DFT results

We ran MACE-MPA-0 (machine-learned potential) on tetragonal CaPd₂GeSi (I4mm, #107) and found that its unit cell volume (10 atoms) is 183.4 Å³.